First-principles data

Within DFT-r2SCAN, Mn2Al5 (P63/mmc) is found to have a cell volume (28 atoms) of 409.9 Å³. Within DFT-r2SCAN, HfPd9Ga2 (P4/mmm) is found to have a cell volume (Z = 1) of 180.7 Å³. Within r2SCAN+SOC, MgRh2In (P4/mmm) is found to have a cell volume of 62.36 Å³ and a number of atoms in the cell of 4. Within MACE-MPA-0 (machine-learned potential), HfZrTi2O8 (I-4) is found to have a cell volume of 265.1 Å³ and a number of formula units Z of 2. In3GaSe4 (Cm) was studied in PBE+D3(BJ), where its cell volume equals 449.5 Å³ and its number of formula units Z equals 2. Ta3NbRh4In2 (Amm2) was studied in DFT-PBEsol, where its cell volume equals 332.0 Å³ and its number of formula units Z equals 2. Within optB88-vdW, Sr3SnSe (Pm-3m) is found to have a cell volume of 193.1 Å³ and a number of formula units Z of 1. Pd2ThS4 (I41/a) was studied in r2SCAN+rVV10, where its cell volume equals 560.3 Å³ and its number of atoms in the cell equals 28. Within DFT-r2SCAN, Cd4SSe2Te (Cm) is found to have a cell volume of 470.2 Å³ and a number of atoms in the cell of 16. AgHg2InSe4 (C2) was studied in PET-MAD-S 1.6 (machine-learned potential), where its cell volume equals 461.3 Å³ and its number of atoms in the cell equals 16. Mo4SeS (P3m1) was studied in rev-vdW-DF2, where its cell volume equals 193.7 Å³, its number of formula units Z equals 2 and its volume per atom equals 16.14 Å³. Sn5MgO6 (P4mm) was studied in r2SCAN+D3(BJ), where its cell volume equals 207.7 Å³, its number of atoms in the cell equals 12 and its volume per atom equals 17.31 Å³. U2WOs2 (Cmcm) was studied in DFT-r2SCAN, where its cell volume (20 atoms) equals 354.8 Å³. hcp Mn (P63/mmc) was studied in PET-OMAD-S (machine-learned potential), where its cell volume (2 atoms) equals 20.62 Å³ and its volume per atom equals 10.31 Å³. Within DFT-PBEsol, CsRbH4N2 (Pm) is found to have a cell volume of 128.3 Å³, a number of atoms in the cell of 8 and a volume per atom of 16.04 Å³. Within DFT-PBE, RuNi3Si8 (P4/mmm) is found to have a cell volume (12 atoms) of 165.8 Å³.